Simulation summary

With DFT-r2SCAN, we obtain for orthorhombic lithium vanadium nitride (LiVN2) (space group Pna21) a unit-cell volume of 179.0 Å³ and a number of formula units Z of 4.

Calculations on orthorhombic Sr3In4Pb intermetallic (space group Cmcm) with DFT-r2SCAN yield a unit-cell volume of 1012 Å³ and a number of atoms in the cell of 32.

Calculations on trigonal Pb3Si3C2 (space group P3m1) with DFT (LDA) yield a unit-cell volume of 144.4 Å³, a number of atoms in the cell of 8 and a volume per atom of 18.05 Å³.

With r2SCAN+rVV10, we obtain for rhombohedral SiSF8 (space group R3m) a unit-cell volume (hexagonal axes) of 428.1 Å³ and a number of formula units Z of 3.

With DFT-r2SCAN, we obtain for rhombohedral uranium nitride (UN) (space group R-3m) a unit-cell volume (hexagonal axes) of 88.80 Å³, a number of formula units Z of 3 and a volume per atom of 14.80 Å³.

Calculations on Sn2TeSe3 (space group R-3m) with r2SCAN+rVV10 yield a unit-cell volume (hexagonal axes) of 1021 Å³, a number of formula units Z of 6 and a volume per atom of 28.37 Å³.

Calculations on orthorhombic PdNi3 intermetallic (space group Pmmm) with PET-OMat-S (machine-learned potential) yield a unit-cell volume of 48.03 Å³ and a number of atoms in the cell of 4.

Calculations on Mg7CdZn8Si16As32 (space group I-4) with r2SCANh yield a unit-cell volume of 2863 Å³ and a number of formula units Z of 2.

With PET-OMat-S (machine-learned potential), we obtain for tetragonal Cu2GeAs2 (space group I-42d) a unit-cell volume of 383.6 Å³, a number of atoms in the cell of 20 and a volume per atom of 19.18 Å³.

With DFT-PBEsol, we obtain for orthorhombic hafnium zirconium nitride (HfZr5N6) (space group Pmmm) a unit-cell volume of 140.8 Å³, a number of atoms in the cell of 12 and a volume per atom of 11.73 Å³.

With DFT-PBEsol, we obtain for PbGeTeO6 (space group P312) a unit-cell volume (9 atoms) of 123.5 Å³.

With rigid-ion Morse (force field), we obtain for orthorhombic aluminum zirconium oxide (Al2ZrO5) (space group Cmcm) a unit-cell volume (32 atoms) of 358.9 Å³.

With DFT-r2SCAN, we obtain for monoclinic barium strontium bismuth chloride (BaSrBiCl) (space group Cm) a unit-cell volume (Z = 2) of 307.6 Å³.

Calculations on rhombohedral MnNi3 intermetallic (space group R-3m) with DFT-PBEsol yield a unit-cell volume (hexagonal axes, 36 atoms) of 386.9 Å³ and a volume per atom of 10.75 Å³.

Calculations on PbGe3 (space group Cmcm) with BEEF-vdW yield a unit-cell volume of 468.4 Å³ and a number of formula units Z of 4.

With PET-OMat-S (machine-learned potential), we obtain for Sr4SbAsBr2 (space group I-4m2) a unit-cell volume (16 atoms) of 568.4 Å³.

With r2SCAN+rVV10, we obtain for orthorhombic yttrium hafnium tin nitride (YHfSnN3) (space group Pnma) a unit-cell volume of 382.6 Å³, a number of formula units Z of 4 and a volume per atom of 15.94 Å³.

Calculations on trigonal DyCu2S2I (space group P-3m1) with DFT-r2SCAN yield a unit-cell volume (Z = 1) of 142.9 Å³ and a volume per atom of 23.82 Å³.

Calculations on rhombohedral ZrHfCN (space group R3m) with MACE-MPA-0 (machine-learned potential) yield a unit-cell volume (hexagonal axes) of 147.2 Å³ and a number of formula units Z of 3.

Calculations on Hf3ZrNi4Ga2Sb2 (space group C2) with DFT-HSE06 yield a unit-cell volume of 421.7 Å³ and a number of atoms in the cell of 24.

With r2SCAN+U, we obtain for K2PuNb3O12 (space group R-3m) a unit-cell volume (hexagonal axes, Z = 3) of 878.0 Å³.

Calculations on rhombohedral FeF3 with r2SCAN+U+rVV10 yield a unit-cell volume (hexagonal axes) of 290.2 Å³ and a number of atoms in the cell of 24.

Calculations on tetragonal Sn3STe2 (space group I4/mmm) with PET-OMAD-S (machine-learned potential) yield a unit-cell volume (Z = 2) of 342.8 Å³.

With DFT-PBEsol, we obtain for orthorhombic zirconium molybdenum oxide (ZrMoO4) (space group Cmmm) a unit-cell volume of 144.1 Å³ and a number of formula units Z of 2.

With DFT-r2SCAN, we obtain for CsNbN2 (space group I-42d) a unit-cell volume of 339.5 Å³ and a number of formula units Z of 4.

With r2SCAN+rVV10, we obtain for monoclinic BeGe2P2 (space group P21) a unit-cell volume (Z = 12) of 1102 Å³.

Calculations on orthorhombic TiGeO4 (space group Cmmm) with DFT-PBEsol yield a unit-cell volume (12 atoms) of 119.1 Å³ and a volume per atom of 9.928 Å³.

Calculations on K8Zr18N27 (space group P-3m1) with DFT-r2SCAN yield a unit-cell volume (Z = 1) of 771.2 Å³ and a volume per atom of 14.55 Å³.

Calculations on rutile SnO2 with MACE-MPA-0 (machine-learned potential) yield a unit-cell volume of 75.20 Å³, a number of atoms in the cell of 6 and a volume per atom of 12.53 Å³.

Calculations on triclinic Ni5Ir6 intermetallic (space group P-1) with DFT-r2SCAN yield a unit-cell volume of 139.5 Å³ and a number of atoms in the cell of 11.

Calculations on monoclinic Cu4PdSn intermetallic (space group C2) with DFT-HSE06 yield a unit-cell volume of 168.8 Å³ and a number of formula units Z of 2.

With DFT (LDA), we obtain for orthorhombic Nb2PtAl3 intermetallic (space group Cmmm) a unit-cell volume of 184.9 Å³ and a number of formula units Z of 2.